formula	space group	case	theory	result	expt.
YFe$_4$Ge$_2$	Pnnm, #58	-	GGA-PBE	crystallographic density D$_x$ 7.45 g/cm^3; E$_{compound}$ − E$_{competing}$ phases 7 meV per atom; cohesion energy 4.80 eV atom⁻¹; DOS at the Fermi level 0.79 per eV per atom	-
CsKPdSe2	Pmmn	-	r2SCAN+rVV10	crystallographic density D$_x$ 5.00 g/cm^3; E$_{compound}$ − E$_{competing}$ phases 4 meV per atom; cohesion energy 3.37 eV atom⁻¹	-
Ti$_3$N$_4$	Pm-3m, #221	-	r²SCAN	crystallographic density D$_x$ 4.67 g/cm^3; cohesion energy 6.16 eV atom⁻¹; DOS at the Fermi level 0.34 per eV per atom	-
K$_2$SbCl$_6$	P-1, #2	-	r²SCAN	crystallographic density D$_x$ 2.57 g/cm^3; E$_{compound}$ − E$_{competing}$ phases 10 meV per atom; cohesion energy 2.88 eV atom⁻¹	-
SrCaFe2O6	Pmn21	-	r²SCAN	crystallographic density D$_x$ 5.11 g/cm^3; E$_{compound}$ − E$_{competing}$ phases 15 meV per atom; cohesion energy 5.29 eV atom⁻¹; DOS at the Fermi level 0.02 per eV per atom	-
Mg$_2$Ga$_2$Se$_5$	Imm2, #44	-	r²SCAN	crystallographic density D$_x$ 4.12 g/cm^3; E$_{compound}$ − E$_{competing}$ phases 49 meV per atom; cohesion energy 3.42 eV atom⁻¹	-
Ge$_2$AsS$_2$	R3m, #160	-	GGA-PBE	crystallographic density D$_x$ 4.33 g/cm^3; E$_{compound}$ − E$_{competing}$ phases 63 meV per atom; cohesion energy 3.48 eV atom⁻¹	-
LaScZr	P-6m2, #187	-	r²SCAN	crystallographic density D$_x$ 5.48 g/cm^3; E$_{compound}$ − E$_{competing}$ phases 207 meV per atom; DOS at the Fermi level 1.18 per eV per atom	-
ZrPdSi	F-43m, #216	-	GGA-PBEsol	crystallographic density D$_x$ 6.819 g/cm^3; mean distance to the closest neighbouring atom 2.613 angstrom; lattice parameter along the a axis 6.036 angstrom; mean Zr-site bond distance (CN = 4) 2.613 angstrom	-
Rb$_2$SiO$_3$	Cmcm, #63	-	GGA-PBE	crystallographic density D$_x$ 3.57 g/cm^3; E$_{compound}$ − E$_{competing}$ phases 30 meV per atom; cohesion energy 4.83 eV atom⁻¹	-
ScPd$_2$Tl	Fm-3m, #225	-	r²SCAN	crystallographic density D$_x$ 10.74 g/cm^3; cohesion energy 4.24 eV atom⁻¹; DOS at the Fermi level 0.47 per eV per atom	-
KFeSiO4	P63	-	r2SCAN+U+rVV10	crystallographic density D$_x$ 2.94 g/cm^3; E$_{compound}$ − E$_{competing}$ phases 5 meV per atom	-
Ba$_2$ZnO$_3$	R-3, #148	NM calculation	r2SCAN+U	crystallographic density D$_x$ 5.92 g/cm^3	-
RhTeCl	C2/m	-	r2SCAN+rVV10	crystallographic density D$_x$ 6.17 g/cm^3; cohesion energy 3.91 eV atom⁻¹	-
Ti3Re	Fm-3m	-	r²SCAN	crystallographic density D$_x$ 8.57 g/cm^3; cohesion energy 5.63 eV atom⁻¹; DOS at the Fermi level 1.07 per eV per atom	-
rock-salt TbAs	-	-	GGA-PBE	crystallographic density D$_x$ 7.77 g/cm^3; E$_{compound}$ − E$_{competing}$ phases -363 meV per atom; DOS at the Fermi level 0.11 per eV per atom	-
double perovskite Ba$_2$MgReO$_6$	-	-	GGA-PBE	crystallographic density D$_x$ 7.14 g/cm^3; E$_{compound}$ − E$_{competing}$ phases -37 meV per atom; cohesion energy 5.64 eV atom⁻¹; DOS at the Fermi level 0.44 per eV per atom	-
WO$_3$	Pnma, #62	-	r²SCAN	crystallographic density D$_x$ 7.44 g/cm^3; E$_{compound}$ − E$_{competing}$ phases 80 meV per atom; cohesion energy 6.36 eV atom⁻¹	WO3 (P21/c): density 7.16 g/cm³ (crystalline, approximate), cohesive energy 2439.8 kJ/mol (standard enthalpy of atomisation at 298 K)
RhIrI4Cl2	C2	-	r2SCAN+rVV10	crystallographic density D$_x$ 5.97 g/cm^3; E$_{compound}$ − E$_{competing}$ phases 24 meV per atom; cohesion energy 3.18 eV atom⁻¹	-
Ta$_{12}$O$_7$	Cmmm, #65	NM calculation	GGA-PBE	crystallographic density D$_x$ 14.19 g/cm^3; cohesion energy 7.68 eV atom⁻¹; DOS at the Fermi level 0.49 per eV per atom	-
FeIr$_4$	I4/mmm, #139	-	r²SCAN	crystallographic density D$_x$ 19.84 g/cm^3; E$_{compound}$ − E$_{competing}$ phases 47 meV per atom; cohesion energy 6.68 eV atom⁻¹; DOS at the Fermi level 0.78 per eV per atom	-
BOF	Amm2, #38	-	r2SCAN+D4	crystallographic density D$_x$ 2.39 g/cm^3	-
Sr2TmNbO6	Imm2	-	r²SCAN	crystallographic density D$_x$ 6.23 g/cm^3; E$_{compound}$ − E$_{competing}$ phases 52 meV per atom	-
HgGa$_2$Se$_2$	P-6m2, #187	-	r2SCAN+rVV10	crystallographic density D$_x$ 6.33 g/cm^3; cohesion energy 2.94 eV atom⁻¹	-